DFT results

r2SCAN, for the best-conducting or the mean polarisation predicts that Na₃PtIn (P-6m2) has an energy of the first plasmon for the polarisation of highest conductivity or averaged over polarisations of 6.71 eV.

r2SCAN, for the best-conducting or the mean polarisation predicts that Zr₂Ti₂N₃ (C2/m) (remark: above a zero of ε1 at 1.21 eV that is too damped to count) has an energy of the first plasmon for the polarisation of highest conductivity or averaged over polarisations of 15.14 eV.

r2SCAN+rVV10, for the best-conducting or the mean polarisation gives Ge₂SbO₆ (P4₂/mnm) an energy of the first plasmon for the polarisation of highest conductivity or averaged over polarisations of 1.40 eV.

r2SCAN, for the best-conducting or the mean polarisation predicts that ZrZn (Pm-3m) (wavelength: 633, thickness: 10) (remark: above a zero of ε1 at 0.22 eV that is too damped to count) has an energy of the first plasmon for the polarisation of highest conductivity or averaged over polarisations of 15.27 eV.

r2SCAN, for the best-conducting or the mean polarisation gives La2Y2O5 (R-3m) an energy of the first plasmon for the polarisation of highest conductivity or averaged over polarisations of 2.34 eV.

r2SCAN, for the best-conducting or the mean polarisation gives Zr5Al4 (P63/mcm) (remark: above a zero of ε1 at 1.30 eV that is too damped to count) an energy of the first plasmon for the polarisation of highest conductivity or averaged over polarisations of 16.07 eV.

r2SCAN, for the best-conducting or the mean polarisation predicts that Ni₂H (Pnnm) (remark: above a zero of ε1 at 4.42 eV that is too damped to count) has an energy of the first plasmon for the polarisation of highest conductivity or averaged over polarisations of 16.85 eV.

r2SCAN, for the best-conducting or the mean polarisation predicts that Li₈AlN (P3m1) has an energy of the first plasmon for the polarisation of highest conductivity or averaged over polarisations of 5.40 eV.